Simulation summary

* normal spinel MgAl2O4: HSE06 hybrid DFT low-frequency dielectric constant 7.9; vs measured: static permittivity = 8.2 (spinel, ceramic, at 1 kHz)
* LiBF4 in I41/amd, no. 141: r2SCAN meta-GGA low-frequency dielectric constant 17.8
* Rb2SnBr2Cl2 in I4/mmm, no. 139: r2SCAN+rVV10 low-frequency dielectric constant 27.0
* lithium tin nitride LiSnN in P63mc, no. 186: r2SCAN+rVV10 low-frequency dielectric constant 17.1
* rubidium barium tantalum oxide Rb2BaTa2O7 in I4/mmm, no. 139: r2SCAN meta-GGA low-frequency dielectric constant 49.2
* wurtzite MgTe, under biaxial strain of -3% in the (10-10) plane: DFT (PBE) low-frequency dielectric constant 7.9; vs measured: unstrained MgTe (β, wurtzite, P63mc): static permittivity = 6.1
* TiO2-B: r2SCAN meta-GGA low-frequency dielectric constant 30.0; vs measured: TiO2 (phase not stated): static permittivity = 100 (same at 1 MHz)
* MgCd2P2 in P-3m1: r2SCAN+rVV10 low-frequency dielectric constant 33.6
* sodium lithium titanium oxide Na3LiTi2O6 in P3112, no. 151: HSE06 hybrid DFT low-frequency dielectric constant 27.3
* indium aluminum oxide InAlO3 in P63/mmc, no. 194, under biaxial strain of +0.5% in the (0001) plane: DFT (PBEsol) low-frequency dielectric constant 10.5
* BPSe4 in I-4, no. 82: DFT (PBEsol) low-frequency dielectric constant 10.1
* molybdenum oxide MoO3 in Cmcm, no. 63: r2SCAN+rVV10 low-frequency dielectric constant 68.5; vs measured: MoO3 (Pnma): static permittivity = 17 (at 1 kHz)